Calculated properties

Compound, Symmetry, Functional, Result
Mn3RhIr12 intermetallic, #123, DFT-r2SCAN, N(EF) with SOC 0.87 per eV per atom; cohesive energy per atom with spin-orbit coupling (SOC) 5.91 eV atom⁻¹
hafnium platinum phosphide (Hf2PtP), #11, DFT-r2SCAN, N(EF) with SOC 0.33 per eV per atom; cohesive energy per atom with spin-orbit coupling (SOC) 6.37 eV atom⁻¹
ZrNb3Ir6 intermetallic, #11, DFT-r2SCAN, N(EF) with SOC 0.57 per eV per atom; cohesive energy per atom with spin-orbit coupling (SOC) 6.95 eV atom⁻¹
Nb5Ir4Ga intermetallic, #123, DFT-r2SCAN, N(EF) with SOC 0.77 per eV per atom
Fe2CoPt4Cu intermetallic, #99, DFT-r2SCAN, N(EF) with SOC 0.63 per eV per atom; cohesive energy per atom with spin-orbit coupling (SOC) 5.03 eV atom⁻¹
Ta2VMn, P4/mmm, DFT-r2SCAN, N(EF) with SOC 0.94 per eV per atom; cohesive energy per atom with spin-orbit coupling (SOC) 5.77 eV atom⁻¹
barium iridium germanide (BaIrGe3), #107, DFT-r2SCAN, N(EF) with SOC 0.36 per eV per atom
niobium vanadium antimonide (Nb2VSb), #131, DFT-r2SCAN, N(EF) with SOC 0.44 per eV per atom
bismuth zirconium oxide (BiZrO4), #65, DFT-r2SCAN, N(EF) with SOC 0.24 per eV per atom
Sr2CaPd4Sn3 intermetallic, #115, DFT-r2SCAN, N(EF) with SOC 0.56 per eV per atom
Sc6Ag5Sn intermetallic, #71, DFT-r2SCAN, N(EF) with SOC 0.71 per eV per atom
palladium gold antimonide (Pd5AuSb), #123, DFT-r2SCAN, N(EF) with SOC 0.44 per eV per atom
Sc5AsTe5, C2/m, r²SCAN+rVV10, N(EF) with SOC 0.43 per eV per atom
Mg2IrAg intermetallic, #225, DFT-r2SCAN, N(EF) with SOC 0.34 per eV per atom
AgIrTe4, P2/m, r²SCAN+rVV10, N(EF) with SOC 0.31 per eV per atom
Ba3AuIn3 intermetallic, #12, DFT-r2SCAN, N(EF) with SOC 0.64 per eV per atom
BaIrPtGa2, P4/nmm, DFT-r2SCAN, N(EF) with SOC 0.44 per eV per atom
Ca5Au intermetallic, #62, DFT-r2SCAN, N(EF) with SOC 0.98 per eV per atom
Ca2Ir2In3 intermetallic, #12, DFT-r2SCAN, N(EF) with SOC 0.46 per eV per atom
Y6Pd2Au intermetallic, #71, DFT-r2SCAN, N(EF) with SOC 0.91 per eV per atom
tantalum iron silicide (Ta4FeSi3), #140, DFT-r2SCAN, N(EF) with SOC 0.36 per eV per atom; cohesive energy per atom with spin-orbit coupling (SOC) 6.63 eV atom⁻¹
Sc6CSb2, Fm-3m, DFT-r2SCAN, N(EF) with SOC 0.54 per eV per atom
manganese rhodium telluride (MnRhTe4), #10, r²SCAN+rVV10, N(EF) with SOC 0.32 per eV per atom
YIrGa3 intermetallic, #221, DFT-r2SCAN, N(EF) with SOC 0.36 per eV per atom